Computed values

## FeHgO (space group C2/m, No. 12)
PBEsol results
remark: another spin order may be lower
net moment: 2.92 μB per formula unit

## CoMnNi$_2$ (space group C2/m, No. 12)
rVV10 results
remark: another spin order may be lower
net moment: 5.01 μB/formula unit

## Fe7Si3O10(OH)8 (space group P1)
r2SCAN+U+rVV10 results
remark: the magnetic order is undecided
total spin moment: 20.00 μB per formula unit

## I$_{12}$NaOsSc$_6$ (space group R-3, No. 148)
r²SCAN results
remark: the magnetic order is undecided
net magnetic moment per formula unit: 0.00 μB

## AgBr$_4$MnTl (space group P2$_1$/m, No. 11)
r2SCAN+U+rVV10 results
magnetic moment: 0.00 μB per formula unit

## AuBrTe$_2$ (space group Cmcm, No. 63)
r2SCAN+rVV10 results
net magnetic moment per formula unit: 0.00 μB

## Eu$_3$Se$_2$Sn$_2$Te$_3$ (space group R3m, No. 160)
HISS results
remark: another spin order may be lower
total spin moment: 21.0 μB per formula unit

## AgAlMoPt (space group F-43m, No. 216)
LAK results
remark: another spin order may be lower
total magnetic moment: 1.91 μB per formula unit

## Al$_4$As$_3$Sb (space group P-43m, No. 215)
r2SCANh results
total spin moment: 0.00 μB/formula unit

## Cu$_2$P$_2$U (space group P-3m1, No. 164)
LDA results
remark: other calculations of this phase find no net moment
magnetic moment: 2.0 μB per formula unit

## Ba3AlGeF5 (space group R-3m)
r²SCAN results
net moment per formula unit: 0.00 μB

## SrY2BiSe6 (space group P2/m)
r²SCAN results
magnetic moment per formula unit: 0.00 μB